First-principles data

## NbTaW₂ in #123
DFT (PBEsol) results
conventional cell volume: 65.95 Å³
number of atoms in the cell: 4
volume per atom: 16.49 Å³

## Bi₃Ca₃Rh in #71
r2SCAN+rVV10 results
conventional cell volume: 1599 Å³
number of formula units Z: 8

## ClI₇Rb₄ in #38
MACE-MPA-0 (machine-learned potential) results
conventional cell volume: 1341 Å³
number of formula units Z: 2
volume per atom: 55.87 Å³

## PtSe₆SnTi in #146
r2SCAN+D3(BJ) results
conventional cell volume (hexagonal axes, 27 atoms): 641.0 Å³

## CCo₂V₄ in #227
r2SCAN meta-GGA results
conventional cell volume (Z = 16): 1278 Å³

## As₄Cd₂GeSn in #82
TM results
conventional cell volume: 421.7 Å³
number of formula units Z: 2

## kesterite-type copper zinc silicon selenide
DFT (PBE) results
conventional cell volume (16 atoms): 350.2 Å³

## GaInPt in #216
DFT (PBEsol) results
conventional cell volume: 234.9 Å³
number of atoms in the cell: 12

## Be₆O₅Te in #157
DFT (PBEsol) results
conventional cell volume (Z = 1): 107.7 Å³
volume per atom: 8.973 Å³

## AsCrTi in #189
CHGNet 0.3.0 (machine-learned potential) results
conventional cell volume: 129.8 Å³
number of atoms in the cell: 9

## Ag₃AuO₆ in #1
r2SCAN meta-GGA results
conventional cell volume: 127.2 Å³
number of atoms in the cell: 10
volume per atom: 12.72 Å³

## NiTi in P21/m
RPBE results
conventional cell volume: 57.25 Å³
number of atoms in the cell: 4
volume per atom: 14.31 Å³